Calculated properties

Ba4CeRh3O12 (C2/m, no. 12) | r²SCAN | nearest neighbours (Rh–O): 1.96 Å | nearest neighbours (Ce–O): 2.20 Å | nearest neighbours (Ba–O): 2.81 Å
Zn2Ge3O8 (P4_332, no. 212), neutral zinc vacancy, μ_Zn at the Zn-rich limit | r²SCAN | unrelaxed formation energy: 7.58 eV | change of net moment: 2 μB
CsNi(CN)2Br (I4/mmm, no. 139) | r²SCAN | rms displacement along one axis at 0 K (Cs): 0.061 Å | rms displacement along one axis at 0 K (Ni): 0.047 Å | rms displacement along one axis at 0 K (C): 0.066 Å | rms displacement along one axis at 0 K (N): 0.072 Å | rms displacement along one axis at 0 K (Br): 0.053 Å
VTe2 (vanadium(IV) telluride) (Pa-3, no. 205) | HISS | magnetic moment: 1.00 μB per atom